Crystal, Symmetry, Functional, Result
BaAu10In, Pmmm, DFT-r2SCAN, bare conduction-electron plasma energy Ep 4.54 eV; smallest eigenvalue of the unscreened plasma frequency tensor 3.93 eV; −ε1/ε2 at 633 nm 0.57; solar absorptivity of the opaque material 35 %; T_lum (film thickness 10 nm) 35 %; width of the hyperbolic frequency range 0.00 eV
Cu2Au8Zn3, Cmmm, DFT-r2SCAN, bare conduction-electron plasma energy Ep 7.12 eV; smallest eigenvalue of the unscreened plasma frequency tensor 6.66 eV; −ε1/ε2 at 633 nm 1.8; solar absorptivity of the opaque material 20 %; T_lum (film thickness 10 nm) 33 %; width of the hyperbolic frequency range 0.00 eV
Y2AgAl, Fm-3m, DFT-r2SCAN, bare conduction-electron plasma energy Ep 3.05 eV; energy of the lowest plasmon mode 5.03 eV; −ε1/ε2 at 633 nm 0.11; solar absorptivity of the opaque material 48 %; T_lum (film thickness 10 nm) 32 %; ⟨ε2^inter⟩ (800–2500 nm) 29
LaZn2P2, P-3m1, DFT-r2SCAN, bare conduction-electron plasma energy Ep 3.97 eV; smallest eigenvalue of the unscreened plasma frequency tensor 1.55 eV; energy of the lowest plasmon mode 14.86 eV; solar absorptivity of the opaque material 58 %; T_lum (film thickness 10 nm) 44 %; width of the hyperbolic frequency range 0.65 eV
TiNb14In, P4/mmm, DFT-r2SCAN, bare conduction-electron plasma energy Ep 5.14 eV; energy of the lowest plasmon mode 20.43 eV; −ε1/ε2 at 633 nm 0.49; solar absorptivity of the opaque material 32 %; T_lum (film thickness 10 nm) 22 %; width of the hyperbolic frequency range 0.00 eV
CaMg9Au2, I41/amd, DFT-r2SCAN, bare conduction-electron plasma energy Ep 3.79 eV; smallest eigenvalue of the unscreened plasma frequency tensor 2.95 eV; energy of the lowest plasmon mode 9.89 eV; −ε1/ε2 at 633 nm 1.4; solar absorptivity of the opaque material 22 %; T_lum (film thickness 10 nm) 28 %
WPt6Au, P4/mmm, DFT-r2SCAN, bare conduction-electron plasma energy Ep 3.79 eV; smallest eigenvalue of the unscreened plasma frequency tensor 2.79 eV; −ε1/ε2 at 633 nm 0.22; solar absorptivity of the opaque material 32 %; T_lum (film thickness 10 nm) 10 %; width of the hyperbolic frequency range 0.00 eV
Sc6InGa2, Immm, DFT-r2SCAN, bare conduction-electron plasma energy Ep 1.24 eV; smallest eigenvalue of the unscreened plasma frequency tensor 1.14 eV; energy of the lowest plasmon mode 13.52 eV; −ε1/ε2 at 633 nm 0.22; solar absorptivity of the opaque material 45 %; T_lum (film thickness 10 nm) 33 %
La6As2PTe3, C2/m, r2SCAN+rVV10, bare conduction-electron plasma energy Ep 3.09 eV; smallest eigenvalue of the unscreened plasma frequency tensor 2.64 eV; energy of the lowest plasmon mode 1.41 eV; extent of the optically clear region above the plasmon energy 0.43 eV; solar absorptivity of the opaque material 64 %; T_lum (film thickness 10 nm) 62 %
Sr4Pd2Ag5, P2/m, DFT-r2SCAN, bare conduction-electron plasma energy Ep 4.42 eV; smallest eigenvalue of the unscreened plasma frequency tensor 3.96 eV; energy of the lowest plasmon mode 7.33 eV; −ε1/ε2 at 633 nm 0.39; solar absorptivity of the opaque material 42 %; T_lum (film thickness 10 nm) 42 %
MgVFe4, F-43m, DFT-r2SCAN, bare conduction-electron plasma energy Ep 3.92 eV; energy of the lowest plasmon mode 11.87 eV; −ε1/ε2 at 633 nm 0.13; solar absorptivity of the opaque material 37 %; T_lum (film thickness 10 nm) 20 %; ⟨ε2^inter⟩ (800–2500 nm) 52
Sr5Mg4In, P4/mmm, DFT-r2SCAN, bare conduction-electron plasma energy Ep 4.12 eV; smallest eigenvalue of the unscreened plasma frequency tensor 3.67 eV; energy of the lowest plasmon mode 9.45 eV; −ε1/ε2 at 633 nm 0.35; solar absorptivity of the opaque material 35 %; T_lum (film thickness 10 nm) 37 %
Pd6InO8, Fm-3m, DFT-r2SCAN, bare conduction-electron plasma energy Ep 1.59 eV; energy of the lowest plasmon mode 8.98 eV; interband threshold energy Eib 0.34 eV; solar absorptivity of the opaque material 74 %; T_lum (film thickness 10 nm) 48 %; ⟨ε2^inter⟩ (800–2500 nm) 1.1
TaWAl6, P4/mmm, DFT-r2SCAN, bare conduction-electron plasma energy Ep 3.44 eV; smallest eigenvalue of the unscreened plasma frequency tensor 3.27 eV; energy of the lowest plasmon mode 18.38 eV; solar absorptivity of the opaque material 50 %; T_lum (film thickness 10 nm) 18 %; width of the hyperbolic frequency range 0.00 eV
Sr6Ag5Ga, Immm, DFT-r2SCAN, bare conduction-electron plasma energy Ep 3.93 eV; smallest eigenvalue of the unscreened plasma frequency tensor 3.43 eV; energy of the lowest plasmon mode 7.12 eV; −ε1/ε2 at 633 nm 0.24; solar absorptivity of the opaque material 37 %; T_lum (film thickness 10 nm) 46 %
Cu2GeTe2Se, Imm2, r2SCAN+rVV10, bare conduction-electron plasma energy Ep 1.83 eV; smallest eigenvalue of the unscreened plasma frequency tensor 1.57 eV; energy of the lowest plasmon mode 16.57 eV; solar absorptivity of the opaque material 65 %; T_lum (film thickness 10 nm) 56 %; width of the hyperbolic frequency range 0.00 eV
Sc2CuAl3, R-3m, DFT-r2SCAN, bare conduction-electron plasma energy Ep 4.77 eV; smallest eigenvalue of the unscreened plasma frequency tensor 4.61 eV; energy of the lowest plasmon mode 15.25 eV; −ε1/ε2 at 633 nm 0.22; solar absorptivity of the opaque material 41 %; T_lum (film thickness 10 nm) 30 %
Sr3PdPt6B2, R-3m, DFT-r2SCAN, bare conduction-electron plasma energy Ep 2.97 eV; smallest eigenvalue of the unscreened plasma frequency tensor 2.46 eV; energy of the lowest plasmon mode 22.12 eV; −ε1/ε2 at 633 nm 0.41; solar absorptivity of the opaque material 41 %; T_lum (film thickness 10 nm) 32 %
Sc2MgPd4Al, R-3m, DFT-r2SCAN, bare conduction-electron plasma energy Ep 5.76 eV; energy of the lowest plasmon mode 12.20 eV; −ε1/ε2 at 633 nm 0.51; solar absorptivity of the opaque material 34 %; T_lum (film thickness 10 nm) 51 %; width of the hyperbolic frequency range 0.00 eV
Y3Ga4Al4, Immm, DFT-r2SCAN, bare conduction-electron plasma energy Ep 3.51 eV; smallest eigenvalue of the unscreened plasma frequency tensor 3.28 eV; energy of the lowest plasmon mode 14.35 eV; solar absorptivity of the opaque material 38 %; T_lum (film thickness 10 nm) 16 %; width of the hyperbolic frequency range 0.00 eV
Sc3Ru2In3, P-62m, DFT-r2SCAN, bare conduction-electron plasma energy Ep 3.92 eV; energy of the lowest plasmon mode 12.46 eV; −ε1/ε2 at 633 nm 0.37; solar absorptivity of the opaque material 36 %; T_lum (film thickness 10 nm) 29 %; width of the hyperbolic frequency range 0.00 eV
BaPd2In2, I4/mmm, DFT-r2SCAN, bare conduction-electron plasma energy Ep 4.29 eV; smallest eigenvalue of the unscreened plasma frequency tensor 1.89 eV; energy of the lowest plasmon mode 10.09 eV; −ε1/ε2 at 633 nm 1.1; solar absorptivity of the opaque material 33 %; T_lum (film thickness 10 nm) 47 %
La2SbTe, Pmmn, r2SCAN+rVV10, bare conduction-electron plasma energy Ep 3.81 eV; smallest eigenvalue of the unscreened plasma frequency tensor 3.63 eV; energy of the lowest plasmon mode 1.22 eV; extent of the optically clear region above the plasmon energy 0.23 eV; solar absorptivity of the opaque material 62 %; T_lum (film thickness 10 nm) 50 %
Sc3Cu2Ga, P4/mmm, DFT-r2SCAN, bare conduction-electron plasma energy Ep 4.26 eV; smallest eigenvalue of the unscreened plasma frequency tensor 3.60 eV; energy of the lowest plasmon mode 13.45 eV; −ε1/ε2 at 633 nm 0.04; solar absorptivity of the opaque material 46 %; T_lum (film thickness 10 nm) 34 %